Computed values

Q: What does MACE-MPA-0 (machine-learned potential) give for gallium orthotantalate (F4̄3m) (remark: without LO-TO splitting)?
A: The highest Γ-point phonon frequency is 942 cm-1.

Q: What does r2SCAN+rVV10 give for amorphous Ti₀.₅Nb₀.₃₂La₀.₁₈O₂.₀₇ (remark: a learned potential made the glass)?
A: The Cahill-Pohl lower limit to the thermal conductivity at 300 K is 0.96 W/(m·K), the Cahill minimum lattice thermal conductivity κ_min at high temperature is 1.1 W/(m·K), the longitudinal sound velocity v_l is 5.31 km s⁻¹ and the transverse elastic wave velocity is 2.72 km s⁻¹.